{"formula": "Pm-3m TbMg(110)/P4_2/mnm ZnF2(110) stack", "xc": "r2SCAN+rVV10", "remark": "this method failed a lab check: work of separation", "work of separation W_sep [J m-2]": 3.15}
{"formula": "P2_1/c As2Se3(010)/R-3m Sr2NBr(10-14) stack", "xc": "r2SCAN+rVV10", "work of separation W_sep [J m-2]": 0.531, "shortest film–substrate distance [Å]": 3.09, "interface dipole barrier [eV]": 1.12}
{"formula": "Fm-3m Co2MnSn(110)/P2_13 CoSi(110) stack", "xc": "r2SCAN+rVV10", "work of separation W_sep [J m-2]": 3.64, "shortest film–substrate distance [Å]": 2.17, "work function difference (Co2MnSn minus CoSi) [eV]": -0.554}
{"formula": "P6_3/mmc NbSe2(0001)/Pm-3m ZrRu(111) stack", "xc": "r2SCAN+rVV10", "work of separation W_sep [J m-2]": 2.58, "shortest film–substrate distance [Å]": 2.43, "work function difference (NbSe2 minus ZrRu) [eV]": 1.69}
{"formula": "R-3c Al2O3(0001)/Fm-3m CsF(110) stack", "xc": "r2SCAN+rVV10", "work of separation W_sep [J m-2]": 1.49, "shortest film–substrate distance [Å]": 1.73, "interface dipole barrier [eV]": 2.17}
{"formula": "C2/m Ni3Sn4(001) on P21/m HfTe3(001)", "xc": "r2SCAN+rVV10", "work of separation W_sep [J m-2]": 0.98, "shortest film–substrate distance [Å]": 2.53, "work function difference (Ni3Sn4 minus HfTe3) [eV]": -0.47}
{"formula": "P4/mmm CoPt(100)/P6_3/mmc BN(0001) stack", "xc": "r2SCAN+rVV10", "remark": "this method failed a lab check: work of separation", "work of separation W_sep [J m-2]": 0.576}
{"formula": "F-43m ZnS(110)/P6_3/mmc LiO(11-20) stack", "xc": "r2SCAN+rVV10", "work of separation W_sep [J m-2]": 0.79, "shortest film–substrate distance [Å]": 2.10, "interface dipole barrier [eV]": 1.27}
{"formula": "P6_3/mmc Mg(10-10)/P4/mmm TiAlN2(001) [rock salt (100)] stack", "xc": "r2SCAN+rVV10", "work of separation W_sep [J m-2]": 1.21, "shortest film–substrate distance [Å]": 2.30, "work function difference (Mg minus TiAlN2) [eV]": 2.03}
{"formula": "P6_3/mmc Ti3SiC2(0001)/P6_3/mmc Pt2B(0001) stack, coincidence cell 3", "xc": "r2SCAN+rVV10", "work of separation W_sep [J m-2]": 5.50, "shortest film–substrate distance [Å]": 2.51, "work function difference (Ti3SiC2 minus Pt2B) [eV]": -0.587}
{"formula": "P4_2/mbc SeO2(100)/C2/c Ta2O5(100) stack", "xc": "r2SCAN+rVV10", "work of separation W_sep [J m-2]": 0.50, "shortest film–substrate distance [Å]": 2.22, "interface dipole barrier [eV]": -0.74}
{"formula": "Fd-3m YIr2(100)/I-42m Cu2ZnGeSe4(001) stack", "xc": "r2SCAN+rVV10", "remark": "this method failed a lab check: work of separation", "work of separation W_sep [J m-2]": 2.27}
{"formula": "Fm-3m TiN(100)/P-62m CaAgP(10-10) stack", "xc": "r2SCAN+rVV10", "remark": "this method failed a lab check: work of separation", "work of separation W_sep [J m-2]": 1.09}
{"formula": "Ia-3 AgSbF6(110)/Pm-3m Ca3PN(110) stack", "xc": "r2SCAN+rVV10", "work of separation W_sep [J m-2]": 1.90, "shortest film–substrate distance [Å]": 2.24}
{"formula": "Pm-3m SmRh(100)/Fd-3m Si(100) stack", "xc": "r2SCAN+rVV10", "remark": "this method failed a lab check: work of separation", "work of separation W_sep [J m-2]": 3.93}
{"formula": "P6/mmm MgB2(10-10)/Pm-3n Mo3Ga(111) stack", "xc": "r2SCAN+rVV10", "work of separation W_sep [J m-2]": 5.97, "shortest film–substrate distance [Å]": 2.11, "work function difference (MgB2 minus Mo3Ga) [eV]": 0.57}